Calculated properties

crystal, symmetry, system, method, remark, result
CuInGeSe4, I-4, self-trapped electron, r2SCAN+rVV10, no self-trapped carrier was found, trapping energy 0.00 eV
La3ZnGaSe7, #173, self-trapped hole (STH), r2SCAN+rVV10, no self-trapped carrier was found, trapping energy 0.00 eV
K2(OH)Br, #11, excess electron self-trapped as a small polaron, r²SCAN, no self-trapped carrier was found, trapping energy 0.00 eV
cubic tin(IV) oxide, #205, self-trapped hole (STH), r²SCAN, -, trapping energy 0.64 eV; level above valence band 1.77 eV; distortion energy 1.13 eV
HoMoB4, #55, self-trapped hole (STH), r²SCAN, no self-trapped carrier was found, trapping energy 0.00 eV
calcium metagermanate wollastonite, -, excess electron self-trapped as a small polaron, r²SCAN, -, trapping energy 0.41 eV; level below conduction band 2.77 eV; distortion energy 2.36 eV
stannic sulfide, #166, excess electron self-trapped as a small polaron, r2SCAN+rVV10, no self-trapped carrier was found, trapping energy 0.00 eV
ZnIn2Te3Se, #1, self-trapped hole (STH), r2SCAN+rVV10, no self-trapped carrier was found, trapping energy 0.00 eV
yttrium aluminum garnet (Y3Al5O12), -, excess electron self-trapped as a small polaron, r²SCAN, -, trapping energy 0.25 eV; level below conduction band 1.03 eV; distortion energy 0.78 eV
ScTiSbO6, #163, self-trapped hole (STH), r²SCAN, -, trapping energy 0.67 eV; level above valence band 1.84 eV; distortion energy 1.17 eV; hopping barrier 0.10 eV
Mg2HgZnSe4, #121, excess electron self-trapped as a small polaron, r2SCAN+rVV10, no self-trapped carrier was found, trapping energy 0.00 eV
NbO(AsO4), #85, excess electron self-trapped as a small polaron, r²SCAN, -, trapping energy 0.21 eV; level below conduction band 0.76 eV; distortion energy 0.55 eV
Cu2Al2TeSe3, #5, excess electron self-trapped as a small polaron, r²SCAN, no self-trapped carrier was found, trapping energy 0.00 eV
Pb2(BO3)Br, #150, excess electron self-trapped as a small polaron, r²SCAN, -, trapping energy 0.35 eV; level below conduction band 1.88 eV; distortion energy 1.53 eV; hopping barrier 0.20 eV
K3Cd2SbO6, #12, excess electron self-trapped as a small polaron, r²SCAN, no self-trapped carrier was found, trapping energy 0.00 eV
Ca2Al2Sn2O9, #60, excess electron self-trapped as a small polaron, r²SCAN, no self-trapped carrier was found, trapping energy 0.00 eV
cadmium(II) telluride, #181, excess electron self-trapped as a small polaron, r2SCAN+rVV10, no self-trapped carrier was found, trapping energy 0.00 eV
orthorhombic silicon diarsenide, #55, excess electron self-trapped as a small polaron, r2SCAN+rVV10, no self-trapped carrier was found, trapping energy 0.00 eV
Te2O5, P21, self-trapped hole, r²SCAN, -, trapping energy 0.44 eV; level above valence band 1.69 eV; distortion energy 1.25 eV
LiNbO3-type zinc metatitanate, #161, excess electron self-trapped as a small polaron, r²SCAN, -, trapping energy 0.46 eV; level below conduction band 1.22 eV; distortion energy 0.76 eV; hopping barrier 0.10 eV
MgSn2O5, #63, excess electron self-trapped as a small polaron, r²SCAN, no self-trapped carrier was found, trapping energy 0.00 eV
alpha-calcium silicon nitride, -, excess electron self-trapped as a small polaron, r²SCAN, -, trapping energy 0.20 eV; level below conduction band 0.96 eV; distortion energy 0.76 eV
Bi2Se2S, #160, self-trapped hole (STH), r2SCAN+rVV10, no self-trapped carrier was found, trapping energy 0.00 eV
strontium lanthanum gallate, #107, self-trapped hole (STH), r²SCAN, -, trapping energy 0.59 eV; level above valence band 1.53 eV; distortion energy 0.94 eV; hopping barrier 0.18 eV